DFT results

Si | PBEsol | volume of the conventional unit cell (8 atoms): 160.3 Å³ | volume per atom: 20.04 Å³
B2AsPO8 (space group I-4) | PBEsol | volume of the conventional unit cell (48 atoms): 532.8 Å³ | volume per atom: 11.10 Å³
Ba-Ag-Ga compound Ba2Ag3Ga (space group No. 44) | r2SCAN+rVV10 | volume of the conventional unit cell: 347.0 Å³ | number of atoms in the cell: 12
barium strontium oxide (BaSrO4) (space group No. 65) | r2SCAN+D4 | volume of the conventional unit cell (12 atoms): 182.9 Å³
cesium rubidium strontium arsenide (CsRbSr2As2) (space group No. 99) | PET-MAD-S 1.6 (machine-learned potential) | volume of the conventional unit cell (6 atoms): 243.2 Å³ | volume per atom: 40.53 Å³
KBa23Co7O36(NO4) (space group No. 5) | HSE06 | volume of the conventional unit cell: 2462 Å³ | number of formula units Z: 2 | volume per atom: 17.10 Å³
Ag2S2O7 (space group No. 12) | r2SCAN | volume of the conventional unit cell (Z = 2): 305.6 Å³ | volume per atom: 13.89 Å³
rhodium lead germanide (Rh6PbGe4) (space group No. 187) | r2SCAN | volume of the conventional unit cell (11 atoms): 171.2 Å³
Li2TlAsSe4 (space group No. 121) | LDA | volume of the conventional unit cell: 375.1 Å³ | number of formula units Z: 2
tin silicide (Sn3Si2) (space group No. 44) | HSE06 | volume of the conventional unit cell: 570.0 Å³ | number of formula units Z: 4
SrWO2N (space group Pmma) | r2SCAN | volume of the conventional unit cell: 125.7 Å³ | number of formula units Z: 2 | volume per atom: 12.57 Å³
W-Ta-Mo compound W5Ta3Mo (space group No. 44) | r2SCAN | volume of the conventional unit cell: 297.1 Å³ | number of atoms in the cell: 18 | volume per atom: 16.51 Å³
SnPtS2Se2 (space group No. 6) | PBE+D3(BJ) | volume of the conventional unit cell: 127.5 Å³ | number of atoms in the cell: 6
thallium scandium fluoride (Tl3ScF6) (space group No. 225) | r2SCAN0 | volume of the conventional unit cell: 781.6 Å³ | number of formula units Z: 4 | volume per atom: 19.54 Å³
Sr-Cu-Al compound Sr2CuAl (space group No. 160) | HISS+SOC | volume of the conventional unit cell (hexagonal axes): 425.1 Å³ | number of atoms in the cell: 12
Pt-Rh-Ni-Al compound PtRhNiAl3 (space group No. 99) | PBEsol | volume of the conventional unit cell (Z = 1): 78.46 Å³